compound, space group, theory, K0 [GPa]
NiGe(BO₃)₂, "R3̄, No. 148", r²SCAN+U, 193
NbWMo₂ intermetallic, "Cmmm, No. 65", DFT (PBEsol), 264